{"compound": "BaSrMgAsP", "space_group": "Cmc2₁, orthorhombic", "method": "r2SCAN + SOC", "undoped Seebeck coefficient (a, 600 K) [μV/K]": -776, "undoped Seebeck coefficient (a, 900 K) [μV/K]": -540, "undoped Seebeck coefficient (b, 900 K) [μV/K]": -190, "undoped Seebeck coefficient (c, 600 K) [μV/K]": 189, "undoped Seebeck coefficient (c, 900 K) [μV/K]": 64}
{"compound": "LaCuSnSe₂S", "space_group": "Cmcm, orthorhombic", "method": "DFT (r2SCAN)", "r2SCAN gap without the coupling [eV]": 1.35}
{"compound": "Ba₂BiInS₅", "space_group": "Cmc2₁, orthorhombic", "system": "La-for-Ba substitution (LaBa), site 4a at 0 0.13 0.37", "method": "r2SCAN+rVV10 with HSE06 band edges", "transition level above valence band (+1/0) [eV]": 2.27, "transition level below conduction band (+1/0) [eV]": 0.01}
{"compound": "Na₂CuP₄O₁₂", "space_group": "C2/c, monoclinic", "method": "DFT (r2SCAN)", "energy above hull [meV/atom]": 0.0, "cohesive energy [eV/atom]": 5.03, "density [g/cm³]": 2.91}
{"compound": "SrAl₁₂O₁₉", "space_group": "P6₃mc, hexagonal", "method": "DFT (r2SCAN)", "remark": "signs depend on the cell's orientation", "electrons' part of the Pockels coefficient (r33) [pm/V]": 0.06, "electrons' part of the Pockels coefficient (r51) [pm/V]": -0.03, "electrons' part of the Pockels coefficient (r13) [pm/V]": -0.03}
{"compound": "Ni₂PtSe₄", "space_group": "Fd3̄m, cubic", "method": "DFT (r2SCAN)", "mean Bader basin volume (Ni) [Å³]": 10.7, "mean Bader basin volume (Pt) [Å³]": 23.9, "mean Bader basin volume (Se) [Å³]": 21.3}
{"compound": "non-crystalline aluminum hafnium scandium oxide (Hf/(Al+Hf+Sc) = 0.29, Sc/(Al+Hf+Sc) = 0.21)", "method": "r2SCAN+rVV10", "remark": "a learned potential made the glass", "harmonic heat capacity (500 K) [J/(g K)]": 0.564, "harmonic heat capacity (600 K) [J/(g K)]": 0.588}
{"compound": "Rb₅EuMo₄O₁₆", "space_group": "P2/m, monoclinic", "system": "151Eu Mössbauer parameters", "method": "DFT (r2SCAN)", "isomer shift against EuF3 (Eu) [mm/s]": 1.2}
{"compound": "non-crystalline HfSiAlON (20.4 at.% Hf, 9.4 at.% Si, 7.9 at.% Al, 43.6 at.% O and 18.7 at.% N)", "method": "r2SCAN+rVV10", "remark": "a learned potential made the glass", "Cahill-Pohl minimum thermal conductivity at 300 K [W/(m K)]": 1.0, "Cahill-Pohl minimum thermal conductivity at high temperature [W/(m K)]": 1.2, "longitudinal speed of sound [km/s]": 5.45, "transverse speed of sound [km/s]": 2.92}
{"compound": "MoMn₂Al", "system": "(110) surface slab, about 8 Å thick, with Ga for the outermost Al", "method": "DFT (r2SCAN)", "remark": "doubtful", "work function [eV]": 4.67}
{"compound": "Tl₂Cu₂Hf₃Se₈", "space_group": "C2/m, monoclinic", "method": "r2SCAN+rVV10", "mean electron mass [electron masses]": 0.63}
{"compound": "Sc2ZrZn2", "space_group": "P4/mbm", "method": "DFT (r2SCAN)", "reflectance (450 nm) [%]": 42, "reflectance (550 nm) [%]": 49, "reflectance (633 nm) [%]": 59, "reflectance (650 nm) [%]": 61}
{"compound": "HfNi₆Sb", "space_group": "P4/mmm, tetragonal", "method": "DFT (r2SCAN)", "bulk modulus [GPa]": 193}
{"compound": "AmCmV₂O₈", "space_group": "I4̄m2, tetragonal", "method": "r2SCAN shifted to the HSE06 gap", "onset of direct absorption at 1 per μm [eV]": 3.13, "calculated onset above band gap [eV]": 0.00, "onset of direct absorption at 10 per μm [eV]": 4.58, "direct absorption at 589 nm [per μm]": 0.00, "efficiency of an ideal solar cell 0.5 μm thick by direct absorption [%]": 1.3}
{"compound": "KAmS₂", "space_group": "R3̄m, rhombohedral", "method": "r2SCAN+rVV10", "mean Bader charge (K) [e]": 0.80, "mean Bader charge (Am) [e]": 1.75, "mean Bader charge (S) [e]": -1.27}
{"compound": "CdZnTe2", "space_group": "Cm", "system": "Te on Zn's site, site 2a at 0.75 0 0.42, in the growth that favours it most", "method": "r2SCAN+rVV10 with HSE06 band edges", "formation energy with Fermi level at valence band top (charge +2) [eV]": 0.84, "formation energy with Fermi level at valence band top (charge +1) [eV]": 0.88, "formation energy with Fermi level at valence band top (charge 0) [eV]": 1.27, "formation energy with Fermi level at valence band top (charge -1) [eV]": 2.23, "formation energy with Fermi level at valence band top (charge -2) [eV]": 3.40}
{"compound": "ordered SrRhGe₀.₅Si₀.₅", "space_group": "P4mm, tetragonal", "method": "r2SCAN+rVV10", "bulk modulus [GPa]": 40}
{"compound": "AgTiSnS4", "space_group": "Imma", "method": "DFT (r2SCAN)", "density [g/cm³]": 4.48}
{"compound": "Mg₂Ge₀.₄₈₆Si₀.₅₁₄", "space_group": "Fm3̄m, cubic", "system": "substitutionally disordered alloy", "method": "hybrid DFT (HSE06)", "calculated band gap [eV]": 0.53}
{"compound": "Rb2MnTe2", "space_group": "Ibam", "method": "r2SCAN+rVV10 and HSE06", "highest polar longitudinal frequency [cm-1]": 201}
{"compound": "ordered CdTe₀.₇₅S₀.₂₅", "space_group": "Pmn2₁, orthorhombic", "method": "r2SCAN+rVV10", "bulk modulus [GPa]": 47}
{"compound": "1T-HfSe₂", "space_group": "P3̄m1, trigonal", "system": "+2.4% shear strain between [1-100] and [11-20]", "method": "rev-vdW-DF2", "energy relative to the unstrained cell [meV/atom]": 2.125, "shear stress [GPa]": 1.145}
{"compound": "SrAl", "space_group": "R3̄m, rhombohedral", "method": "r2SCAN+rVV10", "exfoliation energy [meV/Å²]": 44.2, "exfoliation energy [meV/atom]": 193, "layer states at Fermi level [per eV per atom]": 0.73, "layer work function [eV]": 2.74, "layer thickness between outermost nuclei [Å]": 4.40}
{"compound": "BiFeSc₂O₆", "space_group": "R3, rhombohedral", "method": "r2SCAN+U", "electron mass (in the ab plane) [m_e]": 33, "electron mass (along c) [m_e]": 24}